Simulation summary

When ReCaSr$_2$O$_6$ (space group #14) is calculated with r2SCAN meta-GGA, the formation energy per atom is -2.8 eV per atom.
We ran r2SCAN+rVV10 on CdZnGe2As4 (space group I-4) and found that its shear modulus is 37 GPa and its Young's modulus is 93 GPa.
We ran r2SCAN meta-GGA on amorphous Zr63Ti24Al13 (remark: a learned potential made the glass) and found that its harmonic specific heat at 500 K is 0.337 J g⁻¹ K⁻¹ and its harmonic specific heat at 600 K is 0.339 J g⁻¹ K⁻¹.
When a Ge dopant on a Sn site in cubic inverse perovskite SnBa$_3$N (on 1 of 8 sublattice sites) is calculated with rev-vdW-DF2, the N(E) within ~0.4 eV of E$_F$ is 1.152 states/eV per atom.
When the BaS(100) [Fm-3m]/CuGaS$_2$(110) [I-42d] heterointerface is calculated with r2SCAN+rVV10 with HSE06 band edges, the valence band lineup (BaS measured from CuGaS$_2$) is -0.912 eV and the conduction band lineup (BaS measured from CuGaS$_2$) is -0.0305 eV.
We ran PET-OMat-S+D3(BJ) (machine-learned potential) on InLaSe$_3$ (space group #62) (remark: without LO-TO splitting) and found that its highest-frequency Γ mode without LO–TO splitting is 201 cm-1.
We ran r2SCAN meta-GGA on Sn$_2$HgSr$_4$ (space group #166) and found that its pressure derivative of the band gap is -68.5 meV/GPa, its calculated volume deformation potential of the band gap a$_V$ is 2.03 eV, its calculated direct band gap deformation potential ∂E$_g$,dir/∂ln V is 0.83 eV and its bulk modulus B is 29.6 GPa.
When RbPuTiBr6 (space group Cc) is calculated with r2SCAN+U+rVV10 shifted to the HSE06 gap, the calculated onset–gap separation (E$_{onset}$ − E$_{gap}$) is 0.00 eV, the direct absorption onset at α = 10 μm⁻¹ is 1.73 eV, the 589 nm absorption coefficient due to k-conserving transitions is 0.23 per μm and the ideal PCE at 0.5 μm absorber thickness (direct transitions only) is 11.0 %.